We ran optB86b-vdW on GaAgTi2 (I4/mmm) and found that its unit cell volume (Z = 2) is 128.8 Å³.
We ran PBE on B3N2As (I-4m2) and found that its unit cell volume (12 atoms) is 99.34 Å³.
When AlIr2Sr2Si (P4mm) is calculated with TM, the unit cell volume is 137.7 Å³, the number of atoms in the cell is 6 and the volume per atom is 22.95 Å³.
We ran PET-OMat-S (machine-learned potential) on Al3Cu2 (I4/mmm) and found that its unit cell volume is 140.7 Å³ and its number of atoms in the cell is 10.
We ran PBEsol on GaZnMoTa2 (Pmc2_1) and found that its unit cell volume is 156.4 Å³ and its number of formula units Z is 2.
When α-HFeO2 is calculated with CHGNet 0.3.0 (machine-learned potential) (remark: not the ground state), the unit cell volume (Z = 4) is 143.1 Å³ and the volume per atom is 8.944 Å³.
We ran r2SCAN on ordered Si0.5Sn0.5 (Pnnm) and found that its unit cell volume (8 atoms) is 215.9 Å³.
We ran r2SCAN on Al4Cu9Ba (Ima2) and found that its unit cell volume is 835.5 Å³ and its number of atoms in the cell is 56.
We ran PET-OMat-S+D3(BJ) (machine-learned potential) on Na2AgCl3 (Immm) and found that its unit cell volume (Z = 2) is 256.5 Å³.
When SnPbAu2Li4 (P-4m2) is calculated with r2SCAN, the unit cell volume (Z = 1) is 141.4 Å³.
When Ag5CdSr (I-4m2) is calculated with r2SCAN, the unit cell volume is 291.9 Å³ and the number of formula units Z is 2.
We ran PET-OMat-S (machine-learned potential) on Sn2LaGe2 (P-3m1) and found that its unit cell volume (5 atoms) is 137.4 Å³.
When LuOI (Amm2) is calculated with r²SCAN+rVV10, the unit cell volume (Z = 4) is 285.6 Å³.
We ran PET-MAD-S 1.6 (machine-learned potential) on TlLiNa2I4 (Cmmm) and found that its unit cell volume (16 atoms) is 544.7 Å³.
When Al2MgP2 (P6_3/mmc) is calculated with PBEsol+D3, the unit cell volume is 190.2 Å³ and the number of formula units Z is 2.
When TiLiBr4 (P2/m) is calculated with r²SCAN+U+rVV10, the unit cell volume is 154.0 Å³ and the number of atoms in the cell is 6.
We ran HISS+SOC on Ba2ReH7 (Cm) and found that its unit cell volume is 284.9 Å³ and its number of formula units Z is 2.
We ran OFR2 on AlMgSc (Imma) and found that its unit cell volume (12 atoms) is 239.6 Å³.
We ran r2SCAN on ZnGeO3 ilmenite and found that its unit cell volume (hexagonal axes, 30 atoms) is 297.3 Å³.
When Sn2Ag (I4/mcm) is calculated with r2SCAN, the unit cell volume (12 atoms) is 284.4 Å³.
We ran MACE-MPA-0 (machine-learned potential) on MgY3N (Pm-3m) and found that its unit cell volume (Z = 1) is 116.1 Å³.
When CuNi9Fe2 (P4/mmm) is calculated with r2SCAN, the unit cell volume is 129.5 Å³ and the number of atoms in the cell is 12.
We ran PET-MAD-S 1.6 (machine-learned potential) on Y2Ag3AuIn2 (P-4m2) and found that its unit cell volume (Z = 1) is 168.7 Å³ and its volume per atom is 21.08 Å³.
We ran r2SCAN on AlGaIn2P4 (R3m) and found that its unit cell volume (hexagonal axes) is 550.5 Å³, its number of formula units Z is 3 and its volume per atom is 22.94 Å³.